Calculated properties

Ag3PtY2 (Pmm2) by r2SCAN => mean net atomic charge of Y from Bader analysis 1.73 e, mean net atomic charge of Pt from Bader analysis -1.48 e, mean net atomic charge of Ag from Bader analysis -0.66 e
KFe2S3 (Cmcm) by r2SCAN => mean net atomic charge of K from Bader analysis 0.87 e, mean net atomic charge of Fe from Bader analysis 0.99 e, mean net atomic charge of S from Bader analysis -0.95 e
Cr9Ga3BaO19 (P6_3mc) by r²SCAN+U => mean net atomic charge of Ba from Bader analysis 1.61 e, mean net atomic charge of Ga from Bader analysis 1.94 e, mean net atomic charge of Cr from Bader analysis 1.86 e, mean net atomic charge of O from Bader analysis -1.27 e
Sc8C3O4N (R-3m) by r2SCAN => mean net atomic charge of Sc from Bader analysis 1.80 e, mean net atomic charge of C from Bader analysis -2.15 e, mean net atomic charge of O from Bader analysis -1.50 e, mean net atomic charge of N from Bader analysis -1.92 e
Al9Ru2Ba (P6/mmm) by r2SCAN => mean net atomic charge of Ba from Bader analysis 1.22 e, mean net atomic charge of Ru from Bader analysis -5.35 e, mean net atomic charge of Al from Bader analysis 1.05 e
Co3OF5 (P21) by r²SCAN+U => mean net atomic charge of Co from Bader analysis 1.63 e, mean net atomic charge of O from Bader analysis -1.04 e, mean net atomic charge of F from Bader analysis -0.77 e
potassium Kurrol's salt (KPO3) (P21/c) by r2SCAN => mean net atomic charge of K from Bader analysis 0.90 e, mean net atomic charge of P from Bader analysis 3.84 e, mean net atomic charge of O from Bader analysis -1.58 e
La4AuGe3 (Pmm2) by r2SCAN => mean net atomic charge of La from Bader analysis 1.36 e, mean net atomic charge of Au from Bader analysis -1.50 e, mean net atomic charge of Ge from Bader analysis -1.32 e
Sn2Cs3Br4Cl3 (Immm) by r²SCAN+rVV10 => mean net atomic charge of Cs from Bader analysis 0.87 e, mean net atomic charge of Sn from Bader analysis 1.25 e, mean net atomic charge of Br from Bader analysis -0.72 e, mean net atomic charge of Cl from Bader analysis -0.75 e
NaCl-type lutetium monotelluride by r²SCAN+rVV10 => mean net atomic charge of Lu from Bader analysis 1.58 e, mean net atomic charge of Te from Bader analysis -1.58 e
MgAg6F12 (R-3) by r2SCAN => mean net atomic charge of Ag from Bader analysis 1.14 e, mean net atomic charge of Mg from Bader analysis 1.80 e, mean net atomic charge of F from Bader analysis -0.72 e
AgSr3 (Pnma) by r2SCAN => mean net atomic charge of Sr from Bader analysis 0.84 e, mean net atomic charge of Ag from Bader analysis -2.52 e
Ga5AuCa6 (Cmmm) by r2SCAN => mean net atomic charge of Ca from Bader analysis 1.32 e, mean net atomic charge of Au from Bader analysis -1.61 e, mean net atomic charge of Ga from Bader analysis -1.26 e
AuPdS2 (R-3m) by r2SCAN => mean net atomic charge of Pd from Bader analysis 0.55 e, mean net atomic charge of Au from Bader analysis 0.15 e, mean net atomic charge of S from Bader analysis -0.35 e
Sr2AlRhO6 (Fm-3m) by r2SCAN => mean net atomic charge of Sr from Bader analysis 1.63 e, mean net atomic charge of Al from Bader analysis 2.60 e, mean net atomic charge of Rh from Bader analysis 1.81 e, mean net atomic charge of O from Bader analysis -1.28 e
In2Pt9Y (P4/mmm) by r2SCAN => mean net atomic charge of Y from Bader analysis 1.80 e, mean net atomic charge of Pt from Bader analysis -0.45 e, mean net atomic charge of In from Bader analysis 1.13 e
Ga3Pt2Sc2Si (Cm) by r2SCAN => mean net atomic charge of Sc from Bader analysis 1.60 e, mean net atomic charge of Pt from Bader analysis -1.79 e, mean net atomic charge of Ga from Bader analysis 0.06 e, mean net atomic charge of Si from Bader analysis 0.20 e
Ti5Ge3 (I4/mcm) by r2SCAN => mean net atomic charge of Ti from Bader analysis 1.03 e, mean net atomic charge of Ge from Bader analysis -1.71 e
NpZn3Cs2F12 (R-3m) by r²SCAN+U => mean net atomic charge of Cs from Bader analysis 0.94 e, mean net atomic charge of Zn from Bader analysis 1.52 e, mean net atomic charge of Np from Bader analysis 2.79 e, mean net atomic charge of F from Bader analysis -0.77 e
AcCs3O3 (Imma) by r²SCAN+rVV10 => mean net atomic charge of Cs from Bader analysis 0.76 e, mean net atomic charge of Ac from Bader analysis 2.11 e, mean net atomic charge of O from Bader analysis -1.46 e
Fe4HfSi2 (Pnnm) by r2SCAN => mean net atomic charge of Hf from Bader analysis 1.70 e, mean net atomic charge of Fe from Bader analysis -0.12 e, mean net atomic charge of Si from Bader analysis -0.61 e
Ni7CoFe4 (P-1) by r2SCAN => mean net atomic charge of Fe from Bader analysis 0.37 e, mean net atomic charge of Co from Bader analysis 0.11 e, mean net atomic charge of Ni from Bader analysis -0.23 e
Sn5GaIn (P4/mmm) by r2SCAN => mean net atomic charge of In from Bader analysis 0.14 e, mean net atomic charge of Ga from Bader analysis -0.13 e, mean net atomic charge of Sn from Bader analysis 0.00 e
Ag2Pd6S (Fm-3m) by r2SCAN => mean net atomic charge of Pd from Bader analysis -0.02 e, mean net atomic charge of Ag from Bader analysis 0.17 e, mean net atomic charge of S from Bader analysis -0.22 e